Simulation summary

crystal, space group, system, functional, cleaving energy [J m⁻²]
LiNH2O3, No. 14, "isolated sheet, 1 monolayer", rev-vdW-DF2, 0.60
tantalum diselenide, No. 194, "isolated sheet, 1 monolayer", PBE+D3(BJ), 0.55
BiTeCl, P63mc, "sheet, 3 layers", r²SCAN+rVV10, 0.33
HfSnS4, No. 10, "isolated sheet, 1 monolayer", rev-vdW-DF2, 0.30
YBi2SbS6, No. 8, "isolated sheet, 2-layer slab", PBE+D3(BJ), 0.34
silver nitrite, No. 44, "isolated sheet, 5-layer slab", PBE+D3(BJ), 0.35
zirconium ditelluride, No. 164, "isolated sheet, 1 monolayer", PBE+D3(BJ), 0.56
ferrous chloride, No. 166, "isolated sheet, 2-layer slab", rev-vdW-DF2, 0.24
1T-SnSSe, -, "isolated sheet, 1 monolayer", PBE+D3(BJ), 0.35
CuScAsCl, No. 160, "isolated sheet, 1 monolayer", optB88-vdW, 0.38
BP, P-6m2, "sheet, 1 layer", LDA, 0.17
SnCuO2, No. 99, "isolated sheet, 2-layer slab", LDA, 0.48
arsenic, No. 64, "isolated sheet, 3-layer slab", PBE+D3(BJ), 0.68
Sb2SeTe2, No. 160, "isolated sheet, 2-layer slab", MACE-MPA-0+D3(BJ) (machine-learned potential), 0.51
ordered AlTe0.5Se0.5, No. 160, "isolated sheet, 2-layer slab", PBE+D3(BJ), 0.30
BiSb3Te6, No. 6, "isolated sheet, 2-layer slab", PET-MAD-S 1.6+D3(BJ) (machine-learned potential), 0.36